DFT results

PBEsol+DMFT predicts that MoN [I4/mmm] (on the lattice of CrN) has an electronic heat capacity coefficient γ of 3.378 mJ/(mol K²).
PBEsol+DMFT predicts that Cu3Pd3In2SnSb [Pm] has an electronic heat capacity coefficient γ of 6.63 mJ/(mol K²).
PBEsol+DMFT predicts that Zr3Ti3GaBi2 [P-62m] (+0.8% biaxial strain in the (0001) plane) has an electronic heat capacity coefficient γ of 5.733 mJ/(mol K²).
PBEsol+DMFT predicts that the Ni-Au-Cu compound Ni$_{3}$AuCu$_{2}$ [#191] has an electronic heat capacity coefficient γ of 51.618 mJ/(mol K²).
PBEsol+DMFT predicts that ZrMoSe$_{3}$Te [#156] has an electronic heat capacity coefficient γ of 4.920 mJ/(mol K²).
PBEsol+DMFT predicts that Ni9ZnAs2 [P4/mmm] has an electronic heat capacity coefficient γ of 31.12 mJ/(mol K²).
PBEsol+DMFT gives hafnium iron arsenide (HfFeAs) [#189] (remark: not the ground state) an electronic heat capacity coefficient γ of 25.218 mJ/(mol K²).
PBEsol+DMFT predicts that the Ru-Al-Co compound Ru$_{3}$AlCo$_{3}$ [#160] (-3.6% uniaxial strain parallel to [0001]) (remark: not the ground state) has an electronic heat capacity coefficient γ of 58.856 mJ/(mol K²).
PBEsol+DMFT predicts that V$_{2}$CGe [#12] has an electronic heat capacity coefficient γ of 10.320 mJ/(mol K²). When V2CGe (MAX phase, P63/mmc) is measured, the Sommerfeld coefficient is 19 mJ/(mol K²) (low-temperature heat capacity).
PBEsol+DMFT gives Ta2Ti3C5 [Immm] an electronic heat capacity coefficient γ of 6.82 mJ/(mol K²).
PBEsol+DMFT predicts that the Sc-Fe-Rh compound Sc$_{4}$FeRh$_{3}$ [#139] has an electronic heat capacity coefficient γ of 8.536 mJ/(mol K²).
PBEsol+DMFT predicts that scandium cobalt boride (ScCo$_{3}$B$_{2}$) [#191] (+1% uniaxial strain parallel to [11-20]) has an electronic heat capacity coefficient γ of 8.670 mJ/(mol K²).